compound; space group; system; method; static dielectric constant used in AMSET; effective polar optical phonon energy ħω_po [meV]
GaZnAgS3; C2221; temperature: 600, bands: hse06, carriers: holes, doping: 19; phonons at Γ and the response to a field (r2SCAN); 9.0; 39